Computed values

PET-OMat-S (machine-learned potential) run on monoclinic Ta2MoGeSi5 [Cm] finished: unit cell volume (Z = 2) = 263.4 Å³
r²SCAN+rVV10 run on trigonal In3SnTe3I2 [P3m1] finished: unit cell volume (Z = 2) = 672.8 Å³
HSE06 run on Ti4MgC2P [P-6m2] finished: unit cell volume = 111.1 Å³, number of formula units Z = 1
LDA run on tetragonal TiNiSi [P4/nmm] finished: unit cell volume (Z = 2) = 76.33 Å³, volume per atom = 12.72 Å³
PBEsol run on CoRh2Pd2 [I4/mmm] finished: unit cell volume = 133.4 Å³, number of atoms in the cell = 10
PBEsol run on monoclinic HgCu4S3Se2 [Cm] finished: unit cell volume (20 atoms) = 384.9 Å³, volume per atom = 19.25 Å³
r2SCAN run on CsRb3AuBr3 [Amm2] finished: unit cell volume (16 atoms) = 695.2 Å³, volume per atom = 43.45 Å³
HSE06 run on cubic Mg3ZnS4 [P-43m] finished: unit cell volume = 175.6 Å³, number of formula units Z = 1, volume per atom = 21.95 Å³